Computed values

zinc-blende GaN (space group F$\bar{4}$3m) by r2SCAN → λ (r2SCAN, 0.05 holes/atom) 0.156, r2SCAN logarithmically averaged phonon energy ħω_log at a doping of 0.05 holes per atom 36.8 meV, r2SCAN superconducting transition temperature from anisotropic theory with 0.05 holes per atom 0.0 K, r2SCAN-calculated critical temperature for superconductivity at a hole doping level of 0.05 per atom 0.0 K